r²SCAN run on MoO5Te (Cc) finished: effective mass of electrons = 2.70 m₀
r2SCAN+rVV10 run on Re2CaO8 (P-3m1) finished: effective mass of electrons = 2.10 m₀
r2SCAN+rVV10 run on Rh2Rb3Br9 (P63/mmc) finished: effective mass of electrons = 1.30 m₀
r²SCAN run on ReLi3O4 (P2/c) finished: effective mass of electrons = 2.20 m₀
r²SCAN run on davemaoite (CaSiO3) (Pm-3m) finished: effective mass of electrons = 0.39 m₀
mTASK run on ordered CdSnAs0.5P1.5 (C2) finished: effective mass of electrons = 0.09 m₀
r²SCAN run on Al2SiSe (I-42d) finished: effective mass of electrons = 0.43 m₀
HSE run on ordered Ca2Mg0.5Zn0.5O3 (C2/m) finished: effective mass of electrons = 0.40 m₀
r²SCAN run on CsCm(SeO4)2 (P-3) finished: effective mass of electrons = 0.68 m₀
r2SCAN+rVV10 run on C18H20Br2N4O6 (P-1) finished: effective mass of electrons = 6.60 m₀
r2SCAN+rVV10 run on CrLiKO4 (I-4), under biaxial strain of +1% in the (001) plane finished: effective mass of electrons = 4.09 m₀
r²SCAN run on MgCd2PuO6 (R3) finished: effective mass of electrons = 19.00 m₀
r2SCAN+U run on Sr2MnGaO5 (Ima2) finished: effective mass of electrons = 0.60 m₀
r²SCAN run on NbGaCa4O8 (P21/c) finished: effective mass of electrons = 5.40 m₀
r²SCAN run on 2H-NiBaO3, under biaxial strain of -2% in the (0001) plane finished: effective mass of electrons = 1.36 m₀
r²SCAN run on CdAl4As4S (R3m) finished: effective mass of electrons = 0.37 m₀